{"compound": "RhPt5", "space_group": "P2/m", "method": "HISS", "unit cell volume (6 atoms) [Å³]": 88.43}
{"compound": "YCCl", "space_group": "C2/m", "method": "r2SCAN+rVV10", "unit-cell volume (12 atoms) [Å³]": 236.9}
{"compound": "Sc-Zr-Ga compound ScZrGa4", "space_group": "No. 44", "method": "DFT (r2SCAN)", "unit cell volume [Å³]": 210.3, "number of atoms in the cell": 12}
{"compound": "calcium yttrium vanadium oxide (CaYVO4)", "space_group": "No. 63", "method": "PBE+U", "unit-cell volume [Å³]": 355.0, "number of formula units Z": 4}
{"compound": "titanium tantalum aluminum carbide (Ti3Ta3Al2C4)", "space_group": "No. 164", "method": "PET-OMat-S (machine-learned potential)", "unit cell volume (12 atoms) [Å³]": 157.8}
{"compound": "titanium tantalum selenide (TiTa2Se4)", "space_group": "No. 12", "method": "PET-OMat-S (machine-learned potential)", "cell volume (14 atoms) [Å³]": 276.8, "volume per atom [Å³]": 19.77}
{"compound": "Ca2Al3Si", "space_group": "P6/mmm", "method": "DFT (r2SCAN)", "volume of the conventional unit cell (12 atoms) [Å³]": 286.0, "volume per atom [Å³]": 23.83}
{"compound": "hexagonal erbium manganite", "space_group": "No. 185", "method": "r2SCAN+U", "cell volume (30 atoms) [Å³]": 364.2}